First-principles data

| Formula | Symmetry | Case | Theory | Remark | Result |
|---|---|---|---|---|---|
| BaAgSi | P213 | (001) surface, 6.8 Å film | DFT (PBEsol) | - | work function 3.5 eV |
| LaYIr2Al | Imm2, #44 | - | DFT (r2SCAN) | - | formation energy -0.9 eV/atom |
| Ti3AlC2 MAX phase | - | substitutional phosphorus on the carbon site, site fraction 1/16 | mBEEF | doubtful: it includes the strain energy of another functional's geometry | substitution energy 1.3 eV |
| Mg2Sn2As3P | C2, #5 | - | HSE06 + spin-orbit coupling | - | undoped Seebeck coefficient (900 K) -522 μV/K |
| GaSeBr7 | Pc, #7 | - | r²SCAN+rVV10 | - | mean electron effective mass 2.30 m_e |
| HfNb3C4 | Pm-3m, #221 | - | DFT (r2SCAN) | - | plasma frequency 6.62 eV; rms Fermi velocity 7.85 ×10⁵ m/s; resistivity times mean free path 8.87 ×10⁻¹⁶ Ω m² |
| Mg3RhAu | Cmcm, #63 | - | DFT (r2SCAN) | - | states at the Fermi level 0.35 per eV per atom |
| Y2FeCrO6 | P21/c, #14 | temp. 600 K | r²SCAN+U | - | frequency below which heat is carried (50%) 69 cm-1; frequency below which heat is carried (90%) 233 cm-1 |
| Sc3Pt4Sn4 | Immm, #71 | - | DFT (r2SCAN) | - | mean Bader basin volume (Sc) 12.4 Å³; mean Bader basin volume (Pt) 23.6 Å³; mean Bader basin volume (Sn) 22.5 Å³ |
| Rb2Hg(HF2)F4 | C2/m, #12 | - | DFT (r2SCAN) | - | electron density of states mass 23 m_e; effective density of conduction states at 300 K 2.8e+21 per cm³; distance to the next conduction band of its spin 3.43 eV; hole density of states mass 25 m_e; effective density of valence states at 300 K 3.1e+21 per cm³; distance to the next valence band of its spin 0.67 eV |
| Lu2S3 | R-3m, #166 | - | MACE-MPA-0+D3(BJ) (machine-learned potential) | - | volume 24 Å³/atom |
| LaCo5P3 | Cmcm, #63 | (130) facet, top layer P (out of Co2P), then a half-occupied layer of La, 2 Co, 2 Co (out of Co2P) and 2 P | DFT (r2SCAN) | - | work function 3.9 eV |